Calculated properties

- Mg2SiO4 (space group Fd-3m), Al on Si's site: r2SCAN with HSE06 band edges (remark: further charges may be stable) unpaired electrons (charge 0) 1, unpaired electrons (charge -1) 0.00
- monoclinic gallium sesquiselenide, Ga-site Ce (CeGa), 4a position with (x, y, z) = (0.03, 0.25, 0.5): r2SCAN with HSE06 band edges unpaired electrons (charge +1) 0.00, unpaired electrons (charge 0) 1
- C28H16Cu2FeN12 (space group P-1, no. 2), N-site S (SN), on the 2i (0.2, 0.79, 0.02) site: r2SCAN+rVV10 with HSE06 band edges unpaired electrons (charge +1) 0.00, unpaired electrons (charge 0) 1, unpaired electrons (charge -1) 0.00
- kesterite Ag2ZnGeS4 (space group I-4), Zn on Ag's site, site 2a at 0 0 0: r2SCAN with HSE06 band edges (remark: further charges may be stable) unpaired electrons (charge +1) 0.00, unpaired electrons (charge 0) 1
- diyttrium tritelluride (space group R-3m, no. 166), missing Y atom (VY): r2SCAN+rVV10 with HSE06 band edges (remark: further charges may be stable) unpaired electrons (charge +1) 0.00, unpaired electrons (charge -2) 1, unpaired electrons (charge -3) 0.00
- orthorhombic lanthanum yttriate (space group Pnma, no. 62), Y-site Zr (ZrY): r2SCAN with HSE06 band edges (remark: further charges may be stable) unpaired electrons (charge +1) 0.00, unpaired electrons (charge 0) 1, unpaired electrons (charge -2) 1
- tetragonal barium metatitanate (space group P4mm, no. 99), Ba-site Ru (RuBa): r2SCAN with HSE06 band edges (remark: further charges may be stable; By its imaginary polar vibration the perfect crystal would distort at 0 K, and these numbers are for the undistorted form) unpaired electrons (charge +4) 0.00, unpaired electrons (charge +2) 4, unpaired electrons (charge +1) 1, unpaired electrons (charge 0) 0.00, unpaired electrons (charge -1) 1, unpaired electrons (charge -2) 0.00
- Al4B6O15 (space group R3), interstitial Al: r2SCAN with HSE06 band edges (remark: further charges may be stable) unpaired electrons (charge +3) 0.00, unpaired electrons (charge +1) 0.00, unpaired electrons (charge -1) 0.00, unpaired electrons (charge -2) 1, unpaired electrons (charge -3) 0.00
- BiGaTeO6 (space group P312), N on O's site: r2SCAN with HSE06 band edges (remark: further charges may be stable) unpaired electrons (charge 0) 1, unpaired electrons (charge -1) 0.00
- hafnium(IV) sulfide (space group P63/mmc, no. 194), missing S atom (VS): r2SCAN+rVV10 with HSE06 band edges (remark: further charges may be stable) unpaired electrons (charge +2) 0.00, unpaired electrons (charge +1) 1
- NbLaBa2O6 (space group C2/m, no. 12), La-site Mg (MgLa): r2SCAN with HSE06 band edges unpaired electrons (charge +3) 4, unpaired electrons (charge +2) 1, unpaired electrons (charge -1) 0.00
- Ba4Hf3O10 (space group I4/mmm), interstitial Hf: r2SCAN with HSE06 band edges unpaired electrons (charge +4) 0.00, unpaired electrons (charge +3) 1, unpaired electrons (charge +2) 0.00
- BaPdP2O8 (space group C2/m, no. 12), Pd-site Cr (CrPd): r2SCAN with HSE06 band edges (remark: further charges may be stable) unpaired electrons (charge +1) 1, unpaired electrons (charge 0) 2, unpaired electrons (charge -1) 3
- zinc-blende indium monophosphide (space group F-43m, no. 216), P-site B (BP): r2SCAN+rVV10 with HSE06 band edges (remark: further charges may be stable) unpaired electrons (charge -1) 1, unpaired electrons (charge -2) 0.00
- C2H9BKN (space group P21/c, no. 14), N-site Si (SiN): r2SCAN+rVV10 with HSE06 band edges unpaired electrons (charge +1) 0.00, unpaired electrons (charge 0) 1, unpaired electrons (charge -1) 0.00
- lead uranate (space group Pbcm, no. 57), Pb-site Bi (BiPb): r2SCAN with HSE06 band edges (remark: further charges may be stable) unpaired electrons (charge +1) 0.00, unpaired electrons (charge 0) 1
- W3ZrFr2O12 (space group C2, no. 5), Zr-on-W antisite defect (ZrW), Wyckoff 4c, x = 0.25, y = 0.73, z = 0.98: r2SCAN with HSE06 band edges unpaired electrons (charge +1) 1, unpaired electrons (charge 0) 0.00, unpaired electrons (charge -2) 0.00
- GaCuOS (space group P21/c, no. 14), missing Ga atom (VGa): r2SCAN with HSE06 band edges (remark: further charges may be stable) unpaired electrons (charge -2) 1, unpaired electrons (charge -3) 0.00
- CuYOSe (space group P4/nmm, no. 129), Cu-site vanadium: r2SCAN with HSE06 band edges unpaired electrons (charge +2) 2, unpaired electrons (charge +1) 3, unpaired electrons (charge 0) 4, unpaired electrons (charge -1) 5, unpaired electrons (charge -2) 4
- BiSnSbO6 (space group P312), Sb vacancy: r2SCAN with HSE06 band edges (remark: further charges may be stable) unpaired electrons (charge 0) 1, unpaired electrons (charge -1) 0.00, unpaired electrons (charge -2) 1, unpaired electrons (charge -3) 0.00, unpaired electrons (charge -5) 0.00
- strontium orthogermanate (space group Pna21, no. 33), O-site C (CO), 4a position with (x, y, z) = (0.14, 0.33, 0.61): r2SCAN with HSE06 band edges unpaired electrons (charge -2) 0.00
- orthorhombic magnesium germanium nitride (space group Pna21, no. 33), Ge-site Al (AlGe): r2SCAN with HSE06 band edges (remark: further charges may be stable) unpaired electrons (charge 0) 1, unpaired electrons (charge -1) 0.00
- HfTiO4 (space group P-1), Nb on Hf's site: r2SCAN with HSE06 band edges unpaired electrons (charge +1) 0.00, unpaired electrons (charge 0) 1, unpaired electrons (charge -1) 2
- LiC2O2 (space group C2/m, no. 12), O-site S (SO), Wyck. 4h, x/a = 0, y/b = 0.26, z/c = 0.5: r2SCAN with HSE06 band edges unpaired electrons (charge +1) 1, unpaired electrons (charge 0) 0.00
- Al2C3N6 (space group R-3c, no. 167), missing Al atom (VAl): r2SCAN with HSE06 band edges unpaired electrons (charge -2) 1, unpaired electrons (charge -3) 0.00
- AlGa2Sb3 (space group I-4m2, no. 119), Sb-on-Ga antisite defect (SbGa): r2SCAN+rVV10 with HSE06 band edges unpaired electrons (charge +2) 0.00, unpaired electrons (charge +1) 1, unpaired electrons (charge 0) 0.00, unpaired electrons (charge -1) 1
- MgCdO2 (space group Cm), Fe on Mg's site, site 2a at 0.26 0 0.76: r2SCAN with HSE06 band edges (remark: further charges may be stable; Its formation energy is below zero at every Fermi level, so either the crystal takes up this defect in bulk, or a competing phase that would limit it isn't listed) unpaired electrons (charge +2) 4, unpaired electrons (charge +1) 5
- sulvanite VCu3S4, S-site P (P_S): r2SCAN with HSE06 band edges unpaired electrons (charge 0) 1, unpaired electrons (charge -1) 0.00
- Sr3As4 (space group Fdd2, no. 43), As-site Sn (SnAs), site 16b, x/a = 0.09, y/b = 0.5, z/c = 0.0: r2SCAN+rVV10 with HSE06 band edges unpaired electrons (charge +1) 0.00, unpaired electrons (charge 0) 1, unpaired electrons (charge -1) 0.00
- Al2InAs3 (space group Cc, no. 9), Al interstitial (Al_i): r2SCAN+rVV10 with HSE06 band edges (remark: further charges may be stable) unpaired electrons (charge +3) 0.00, unpaired electrons (charge +2) 1, unpaired electrons (charge +1) 0.00
- cadmium orthoarsenate (space group P21/c, no. 14), O interstitial (O_i): r2SCAN with HSE06 band edges unpaired electrons (charge +2) 0.00, unpaired electrons (charge +1) 1, unpaired electrons (charge 0) 0.00, unpaired electrons (charge -1) 1, unpaired electrons (charge -2) 0.00
- ScTaO4 (space group Pnc2), Ta on Sc's site: r2SCAN with HSE06 band edges (remark: further charges may be stable) unpaired electrons (charge +2) 0.00, unpaired electrons (charge +1) 1, unpaired electrons (charge -1) 1, unpaired electrons (charge -2) 0.00